DFT results

tetragonal BaPbZn2F8 (space group I-4) by r2SCAN shifted to the HSE06 gap -> direct-transition absorption onset at α = 1 × 10⁴ cm⁻¹ 6.56 eV, computed onset–gap separation (E_onset − E_gap) 0.02 eV, direct-transition absorption onset at α = 10 × 10⁴ cm⁻¹ 6.76 eV, direct-transition absorption coefficient α(589 nm) 0.00 per μm, photovoltaic efficiency limit of a 0.5 μm film from direct optical transitions 0.0 %
trigonal AgCoScF6 (space group P-31c) by r2SCAN+U shifted to the HSE06 gap -> direct-transition absorption onset at α = 1 × 10⁴ cm⁻¹ 5.03 eV, computed onset–gap separation (E_onset − E_gap) 0.41 eV, direct-transition absorption onset at α = 10 × 10⁴ cm⁻¹ 6.14 eV, direct-transition absorption coefficient α(589 nm) 0.00 per μm, photovoltaic efficiency limit of a 0.5 μm film from direct optical transitions 0.0 %
tetragonal BaGd2PtO5 (space group P4/mbm) by r2SCAN shifted to the HSE06 gap -> direct-transition absorption onset at α = 1 × 10⁴ cm⁻¹ 4.05 eV, computed onset–gap separation (E_onset − E_gap) 0.09 eV, direct-transition absorption onset at α = 10 × 10⁴ cm⁻¹ 4.37 eV, direct-transition absorption coefficient α(589 nm) 0.00 per μm, photovoltaic efficiency limit of a 0.5 μm film from direct optical transitions 0.0 %
rhombohedral Rb2HgZrCl6 (space group R-3) by r2SCAN+rVV10 shifted to the HSE06 gap -> direct-transition absorption onset at α = 1 × 10⁴ cm⁻¹ 3.19 eV, computed onset–gap separation (E_onset − E_gap) 0.13 eV, direct-transition absorption onset at α = 10 × 10⁴ cm⁻¹ 3.29 eV, direct-transition absorption coefficient α(589 nm) 0.00 per μm, photovoltaic efficiency limit of a 0.5 μm film from direct optical transitions 2.6 %
monoclinic C6H6BClO2 (space group P2_1/c) by r2SCAN+rVV10 shifted to the HSE06 gap -> direct-transition absorption onset at α = 1 × 10⁴ cm⁻¹ 4.71 eV, computed onset–gap separation (E_onset − E_gap) 0.00 eV, direct-transition absorption onset at α = 10 × 10⁴ cm⁻¹ 4.83 eV, direct-transition absorption coefficient α(589 nm) 0.00 per μm, photovoltaic efficiency limit of a 0.5 μm film from direct optical transitions 0.0 %
tetragonal CsRb2I2Br (space group I4/mmm) by r2SCAN shifted to the HSE06 gap+SOC -> direct-transition absorption onset at α = 1 × 10⁴ cm⁻¹ 4.68 eV, computed onset–gap separation (E_onset − E_gap) 0.07 eV, direct-transition absorption onset at α = 10 × 10⁴ cm⁻¹ 5.58 eV, direct-transition absorption coefficient α(589 nm) 0.00 per μm, photovoltaic efficiency limit of a 0.5 μm film from direct optical transitions 0.0 %
tetragonal Ra2SrSc2O6 (space group I4/mmm) by r2SCAN shifted to the HSE06 gap -> direct-transition absorption onset at α = 1 × 10⁴ cm⁻¹ 4.90 eV, computed onset–gap separation (E_onset − E_gap) 0.88 eV, direct-transition absorption onset at α = 10 × 10⁴ cm⁻¹ 5.71 eV, direct-transition absorption coefficient α(589 nm) 0.00 per μm, photovoltaic efficiency limit of a 0.5 μm film from direct optical transitions 0.0 %
monoclinic C6H6BFO2 (space group P2_1/c) by r2SCAN+rVV10 shifted to the HSE06 gap -> direct-transition absorption onset at α = 1 × 10⁴ cm⁻¹ 4.87 eV, computed onset–gap separation (E_onset − E_gap) 0.01 eV, direct-transition absorption onset at α = 10 × 10⁴ cm⁻¹ 4.92 eV, direct-transition absorption coefficient α(589 nm) 0.00 per μm, photovoltaic efficiency limit of a 0.5 μm film from direct optical transitions 0.0 %
monoclinic RbSbCl6 (space group C2/c) by r2SCAN+rVV10 shifted to the HSE06 gap -> direct-transition absorption onset at α = 1 × 10⁴ cm⁻¹ 3.52 eV, computed onset–gap separation (E_onset − E_gap) 0.11 eV, direct-transition absorption onset at α = 10 × 10⁴ cm⁻¹ 3.77 eV, direct-transition absorption coefficient α(589 nm) 0.00 per μm, photovoltaic efficiency limit of a 0.5 μm film from direct optical transitions 1.2 %
rhombohedral K4Pa3TaN8 (space group R-3m) by r2SCAN shifted to the HSE06 gap -> direct-transition absorption onset at α = 1 × 10⁴ cm⁻¹ 3.00 eV, computed onset–gap separation (E_onset − E_gap) 0.28 eV, direct-transition absorption onset at α = 10 × 10⁴ cm⁻¹ 3.26 eV, direct-transition absorption coefficient α(589 nm) 0.00 per μm, photovoltaic efficiency limit of a 0.5 μm film from direct optical transitions 4.2 %
orthorhombic RbGaCl4 (space group Pnma) by r2SCAN+rVV10 shifted to the HSE06 gap -> direct-transition absorption onset at α = 1 × 10⁴ cm⁻¹ 6.19 eV, computed onset–gap separation (E_onset − E_gap) 0.13 eV, direct-transition absorption onset at α = 10 × 10⁴ cm⁻¹ 6.57 eV, direct-transition absorption coefficient α(589 nm) 0.00 per μm, photovoltaic efficiency limit of a 0.5 μm film from direct optical transitions 0.0 %
triclinic C28H32MnN10O8 (space group P-1) by r2SCAN+rVV10 shifted to the HSE06 gap -> direct-transition absorption onset at α = 1 × 10⁴ cm⁻¹ 5.23 eV, computed onset–gap separation (E_onset − E_gap) 1.54 eV, direct-transition absorption onset at α = 10 × 10⁴ cm⁻¹ 6.30 eV, direct-transition absorption coefficient α(589 nm) 0.00 per μm, photovoltaic efficiency limit of a 0.5 μm film from direct optical transitions 0.1 %